At the r2SCAN with spin–orbit coupling level, electrons in AuLaO [P4/nmm] (remark: The undoped crystal's own electrons and holes change the coefficient by 10 μV/K or more up to 10¹⁹ per cm³ at 600 K and up to 10¹⁹ at 900 K, and the second set's often at heavier doping and lower temperature too. Those values hang on the gap, and on giving electrons and holes the same relaxation time. r2SCAN usually makes a gap too narrow. HSE06 gives these bands a gap of 0.34 eV) shows a S (600 K, doping 1e+18 cm⁻³) of -306 μV K⁻¹, a S (600 K, doping 1e+19 cm⁻³) of -384 μV K⁻¹, a S (600 K, doping 1e+20 cm⁻³) of -199 μV K⁻¹ and a S (600 K, doping 1e+21 cm⁻³) of -37 μV K⁻¹.
According to r2SCAN with spin–orbit coupling, holes in 2H delafossite AlCuO₂ has a S (600 K, doping 1e+18 cm⁻³) of 898 μV K⁻¹, a S (600 K, doping 1e+19 cm⁻³) of 700 μV K⁻¹, a S (600 K, doping 1e+20 cm⁻³) of 502 μV K⁻¹ and a S (600 K, doping 1e+21 cm⁻³) of 300 μV K⁻¹.